Simulation summary

tetragonal intermetallic Pt4CuZn (No. 123) by r²SCAN → dNN(Pt–Cu) 2.64 Å, dNN(Pt–Zn) 2.66 Å
C10H18AuClCuN4O4 (C2221) by r2SCAN+rVV10 → dNN(N–H) 1.02 Å, dNN(H–C) 1.08 Å, dNN(N–C) 1.16 Å, dNN(O–Cl) 1.45 Å, dNN(N–Cu) 1.95 Å, dNN(Au–C) 1.96 Å
rhombohedral yttrium gallium sulfide Y9Ga5S21 (No. 146) by r²SCAN → dNN(Ga–S) 2.24 Å, dNN(Y–S) 2.73 Å
tetragonal potassium actinium titanium oxide KAcTiO4 (No. 129) by r²SCAN → dNN(Ti–O) 1.73 Å, dNN(Ac–O) 2.53 Å, dNN(K–O) 2.74 Å
tetragonal intermetallic ZnGa8 (No. 139) by r²SCAN → minimum Ga–Ga interatomic distance 2.85 Å, dNN(Zn–Ga) 2.88 Å
monoclinic lithium cobalt chloride Li2CoCl4 (No. 10) by r2SCAN+U → dNN(Co–Cl) 2.45 Å, dNN(Li–Cl) 2.55 Å
monoclinic C11H9N3O4 (No. 11) by r2SCAN+rVV10 → dNN(H–N) 1.06 Å, dNN(H–O) 1.07 Å, dNN(C–H) 1.08 Å, dNN(C–O) 1.22 Å, dNN(C–N) 1.33 Å
Ba2CaCu2MoO8 (P4/mmm) by r2SCAN+U → dNN(Mo–O) 1.86 Å, dNN(Cu–O) 1.95 Å, dNN(Ca–O) 2.49 Å, dNN(Ba–O) 2.75 Å
Ag2IrF8 (C2/m) by r2SCAN+rVV10 → dNN(Ir–F) 1.89 Å, dNN(Ag–F) 2.20 Å
orthorhombic intermetallic Hf3Ru4Ga (No. 47) by r²SCAN → dNN(Hf–Ru) 2.67 Å, dNN(Ru–Ga) 2.72 Å
hexagonal intermetallic Y10CoAl3 (No. 194) by r²SCAN → dNN(Y–Co) 2.73 Å, dNN(Y–Al) 3.05 Å
cubic potassium uranium niobium oxide K4U3NbO12 (No. 229) by r2SCAN+U → dNN(Nb–O) 2.02 Å, dNN(U–O) 2.12 Å, dNN(K–O) 2.99 Å
tetragonal intermetallic BaPdGa3 (No. 107) by r²SCAN → dNN(Pd–Ga) 2.58 Å, dNN(Ba–Ga) 3.39 Å
triclinic C13H12HgN8 (No. 2) by r2SCAN+rVV10 → dNN(C–H) 1.08 Å, minimum N–N interatomic distance 1.15 Å, dNN(C–N) 1.28 Å, minimum C–C interatomic distance 1.38 Å, dNN(Hg–N) 2.16 Å
CaNiF4 (I4/mcm) by r2SCAN+U → dNN(Ni–F) 1.95 Å, dNN(Ca–F) 2.33 Å
Bi11Sb (Cm) by r2SCAN+rVV10 → dNN(Bi–Sb) 2.99 Å, minimum Bi–Bi interatomic distance 3.06 Å